Calculations on tetragonal TiRuNi2 [P4/mmm, no. 123] with DFT-HSE06 yield a unit cell volume (Z = 1) of 48.77 Å³.

With r²SCAN+rVV10, we obtain for trigonal ScVCO2 [P3m1, no. 156] a unit cell volume (5 atoms) of 55.20 Å³.

Calculations on ErPtSb [P42/mmc] with DFT-PBEsol yield a unit cell volume (Z = 2) of 143.3 Å³.

Calculations on tetragonal Sc2Co [I4/mcm, no. 140] with DFT-PBEsol yield a unit cell volume of 214.2 Å³ and a number of formula units Z of 4.

With DFT-r2SCAN, we obtain for monoclinic NaSn2Sb2 [C2/m, no. 12] a unit cell volume of 311.1 Å³, a number of atoms in the cell of 10 and a volume per atom of 31.11 Å³.

With DFT-PBEsol, we obtain for tetragonal Pb2GeSSe2 [I4mm, no. 107] a unit cell volume (Z = 2) of 308.9 Å³.

With DFT (LDA), we obtain for Rb2CdO2 [I4/mmm] a unit cell volume of 220.5 Å³, a number of formula units Z of 2 and a volume per atom of 22.05 Å³.

With PET-OMAD-S (machine-learned potential), we obtain for ScTiW4 [F-43m] a unit cell volume (Z = 4) of 418.4 Å³.

Calculations on half-Heusler YNiSb with r²SCAN+D3 yield a unit cell volume of 249.5 Å³, a number of formula units Z of 4 and a volume per atom of 20.79 Å³.

With DFT-PBEsol, we obtain for orthorhombic anhydrous magnesium chloride (MgCl2) [Pnnm, no. 58] a unit cell volume of 127.6 Å³ and a number of atoms in the cell of 6.

Calculations on rhombohedral ZrNb3Fe [R3m, no. 160] with DFT-PBEsol yield a unit cell volume (hexagonal axes, Z = 3) of 247.1 Å³.

Calculations on monoclinic LiAl(CN2)2 [C2/m, no. 12] with DFT-HSE06 yield a unit cell volume of 157.3 Å³, a number of atoms in the cell of 16 and a volume per atom of 9.830 Å³.